First-principles data

Formula	Space group	Theory	Result
Nd3CuGeSe7	P63	r²SCAN+rVV10	unsigned quadrupole coupling constant (QCC) of Ge 8.97 MHz; frequency of the uppermost Ge NQR line 1.50 MHz
In2Au8Pd	C2/m	DFT-r2SCAN	unsigned quadrupole coupling constant (QCC) of In 80.7 MHz; frequency of the uppermost In NQR line 12.6 MHz
ThSrAs2	R-3m	r²SCAN+rVV10	unsigned quadrupole coupling constant (QCC) of Th 472 MHz; frequency of the uppermost Th NQR line 142 MHz; zz component of the As electric-field-gradient tensor in its principal axis system 1.11 ×10²¹ V/m²; As quadrupolar asymmetry parameter ηQ 0.00; unsigned quadrupole coupling constant (QCC) of As 8.34 MHz; frequency of the uppermost As NQR line 4.17 MHz
Rb3Bi3SnS8	R-3m	r²SCAN+rVV10	unsigned quadrupole coupling constant (QCC) of Bi 37.5 MHz; frequency of the uppermost Bi NQR line 5.81 MHz; zz component of the Sn electric-field-gradient tensor in its principal axis system 1.36 ×10²¹ V/m²; Sn quadrupolar asymmetry parameter ηQ 0.00
double perovskite TmSr2SbO6	-	DFT-r2SCAN	unsigned quadrupole coupling constant (QCC) of Sb 9.38 MHz; frequency of the uppermost Sb NQR line 2.57 MHz
CoScLuSi2	C2/m	DFT-r2SCAN	unsigned quadrupole coupling constant (QCC) of Sc 2.81 MHz; frequency of the uppermost Sc NQR line 0.583 MHz; zz component of the Co electric-field-gradient tensor in its principal axis system 4.06 ×10²¹ V/m²; Co quadrupolar asymmetry parameter ηQ 0.77; unsigned quadrupole coupling constant (QCC) of Co 41.3 MHz; frequency of the uppermost Co NQR line 8.28 MHz
Rh6CrTi	P4/mmm	DFT-r2SCAN	unsigned quadrupole coupling constant (QCC) of Cr 2.21 MHz; frequency of the uppermost Cr NQR line 1.10 MHz
Pd5BiAs	P4/mmm	DFT-r2SCAN	unsigned quadrupole coupling constant (QCC) of As 13.9 MHz; frequency of the uppermost As NQR line 6.97 MHz
In2RhY	Cmcm	DFT-r2SCAN	unsigned quadrupole coupling constant (QCC) of In 162 MHz; frequency of the uppermost In NQR line 27.0 MHz
Ta2NiS5	Cmcm	r²SCAN+rVV10	unsigned quadrupole coupling constant (QCC) of Ta 482 MHz; frequency of the uppermost Ta NQR line 98.5 MHz
Cu2Pt3La	P6/mmm	DFT-r2SCAN	unsigned quadrupole coupling constant (QCC) of Cu 31.2 MHz; frequency of the uppermost Cu NQR line 15.6 MHz
Pt5ZnAs	P4/mmm	DFT-r2SCAN	unsigned quadrupole coupling constant (QCC) of As 22.6 MHz; frequency of the uppermost As NQR line 11.3 MHz